{"compound": "NiAs-type magnesium selenide", "space_group": "P6₃/mmc", "method": "r2SCAN meta-GGA", "formation energy [eV per atom]": -1.4, "expt.": "MgSe (phase not stated): formation enthalpy -65.2 kcal/mol (298 K)"}
{"compound": "AcPSe", "space_group": "I4mm", "method": "r2SCAN+rVV10", "formation energy [eV per atom]": -1.8}
{"compound": "GaZr₂Hf₄Sb₂", "space_group": "Amm2", "method": "PET-MAD-S 1.6 (machine-learned potential)", "formation energy [eV per atom]": -0.6}
{"compound": "LiMnSnS4", "space_group": "Imma", "method": "r2SCAN meta-GGA", "formation energy [eV per atom]": -0.9}
{"compound": "SnCdSeTe", "space_group": "R3m", "method": "PET-OMAD-S (machine-learned potential)", "formation energy [eV per atom]": -0.3}
{"compound": "InBa₈N₄", "space_group": "R3̄m", "method": "DFT (PBEsol)", "formation energy [eV per atom]": -0.5}
{"compound": "CuPtNb₂", "space_group": "I4/mmm", "method": "HSE06 hybrid DFT", "formation energy [eV per atom]": -0.3}
{"compound": "OsMg₂H₆", "space_group": "Fm3̄m", "method": "r2SCAN meta-GGA", "formation energy [eV per atom]": -0.4}